NiAs-type MgSe (space group #194) by r2SCAN meta-GGA -> frequency of the strongest IR mode 206 cm-1, integrated IR intensity (strongest peak) 576 km/mol, sum of infrared (IR) band intensities 879 km/mol, highest LO frequency of the IR-active modes 321 cm-1
In0.125Al0.8125Ga0.0625N/Ga0.875Al0.125N interface, pseudomorphic on GaN(0001) by HSE06 + spin-orbit coupling (remark: this method failed a lab check: barrier for holes) -> valence-band offset (In0.125Al0.8125Ga0.0625N minus Ga0.875Al0.125N) -0.316 eV
K2TeCl5 (space group Cmcm) by r²SCAN+rVV10 -> visible light transmittance of a 10 nm film 98 %, hyperbolic bandwidth 2.16 eV, average interband ε₂ between 800 and 2500 nm 0.00
zinc substitution for indium at the TiN(001)/InP(001) interface, impurity sheet density 1.43×10¹⁴ cm⁻² by r2SCAN meta-GGA (remark: a nearly equal site gives another shift; the Fermi level reaches a band edge; an idealized interface; this method failed its lab check on Si and Ge) -> barrier height for electrons (ΦB,n) 0.70 eV, hole barrier height 0.33 eV
YAP (YAlO3) by vdW-DF2 -> E_form -3.66 eV/atom [lab value: formation enthalpy -1813.4 kJ/mol (perovskite, 298 K)]
Na3BrCl2 (10-12) surface (space group #164) by r2SCAN meta-GGA -> valence band maximum below the vacuum level 6.40 eV
ScAu (space group Pm-3m), Hf substituting for Sc, 1 in 16 by r²SCAN+SOC (remark: doubtful: it includes the strain energy of another functional's geometry) -> substitution energy E_sub 0.88 eV
RbO (space group Cmce) by r²SCAN+D3(BJ)-ATM -> static εr 6.0
Y5InTe4 (100) surface (space group #87), t_film = 9.6 Å by HISS -> work function Φ 3.01 eV
SnHg2STe2 (space group #156) by GGA-PBEsol -> volume 31.6 Å³/atom
Mg2ZrIn4Sn (space group #139) by r2SCAN meta-GGA -> Mg-site Vzz -1.22 ×10²¹ V/m², electric field gradient asymmetry η at the magnesium nucleus 0.30, magnitude of the Mg quadrupole coupling constant 5.87 MHz, highest NQR transition frequency for Mg 1.73 MHz, Zr-site Vzz 0.92 ×10²¹ V/m², electric field gradient asymmetry η at the zirconium nucleus 0.00
wurtzite ZnO by DD-r²SCANH -> calculated energy gap 2.77 eV [lab value: band gap 3.4 eV (wurtzite, 300 K)]
Ca2CoIrO6 (001) surface (space group #14), top layer a half-occupied layer of Ca2O2, then 2 O, CoIr, 2 O, Ca2O2 and 2 O, from the bulk band edges by r²SCAN+U -> surface EA 3.20 eV
Mn2Co3Ga (space group #65) by r2SCAN meta-GGA -> DOS(EF) 0.43 per eV per atom
trirutile LiNbWO6 by r2SCAN meta-GGA -> net spin moment 0.00 μ_B/atom
Ca2YSbO6 (space group #146) by r2SCAN meta-GGA -> frequency of the strongest IR mode 368 cm-1, integrated IR intensity (strongest peak) 2397 km/mol, sum of infrared (IR) band intensities 7923 km/mol, highest LO frequency of the IR-active modes 728 cm-1
La6Rh3Sn (space group #11) by r2SCAN meta-GGA -> DOS(EF) 0.74 per eV per atom
RbAtF (space group #139) by r²SCAN+rVV10 shifted to the HSE06 gap -> index of refraction at 589 nm for light polarized perpendicular to the c-axis 1.83, refractive index at 589 nm for light polarized along c 2.47
Zr2Mo4In3C3 (space group #15) by r2SCAN meta-GGA -> Mo–C nearest-neighbor distance 2.12 Å, Zr–C nearest-neighbor distance 2.29 Å, shortest In–In distance 2.97 Å
Pd6ZnSb (space group P4/mmm) by r2SCAN meta-GGA -> G 44.5 GPa, E 123 GPa, Poisson's ratio σ 0.38, crystallographic density Dx 11.2 g cm⁻³, bulk modulus under hydrostatic loading 167 GPa, universal anisotropy 1.6
PaSe5 (space group #63) by r²SCAN+rVV10 -> E_form -0.79 eV/atom
Sr3Co2NbO9 (space group #5) by r²SCAN+U and HSE06 -> maximum longitudinal piezoelectric modulus e 2.73 C m⁻², maximum longitudinal piezoelectric strain coefficient 32.1 pC/N, maximum piezoelectric strain constant in shear 144 pC/N, absolute value of the hydrostatic piezoelectric charge coefficient 2.0 pC/N, maximum longitudinal piezoelectric voltage coefficient 47.5 mV m/N, maximum thickness-mode electromechanical coupling coefficient k_t² 5.1 %
ordered Hg0.25Zn0.75Te (space group #31), H interstitial by DD-RSH-CAM -> (-1/+1) charge transition level above the VBM 1.07 eV, (-1/+1) charge transition level below the CBM 0.98 eV
Al3PSb2 (space group Imm2), +4.5% biaxial strain in the (001) plane by GGA-PBEsol -> lowest ω_opt(Γ) (< 0 if imaginary) 68.08 cm-1, isotropic average of the lattice thermal conductivity tensor at 300 K 24.56 W/m·K, κl,avg (300 K, no isotope scattering) 25.07 W/m·K